According to r²SCAN+rVV10, monoclinic Np2CeCs2Se6 (C2/m) has an electron effective mass m* of 1.90 m_0.
At the r2SCAN meta-GGA level, Zr3SnO8 (P-4m2) shows an electron effective mass m* of 0.61 m_0.